Simulation summary

r2SCAN shifted to the HSE06 gap predicts that Sr2PdHfO6 (Fm-3m) has a long-wavelength refractive index of 2.23, a high-frequency dielectric constant of 4.99, an optical constant n at 589 nm of 2.33, a ν_d of 17, a photon energy hν at the 1 per micron onset of direct absorption of 3.42 eV and a theoretical energy difference ΔE (absorption onset minus band gap) of 0.19 eV. DFT (LDA) gives Ca2BiBr (R-3m) ([0001] axis strained by +2%, remaining dimensions unchanged) a strain-induced change in total energy of 1.509 meV per atom and a uniaxial stress σ (positive in tension) of 0.787 GPa.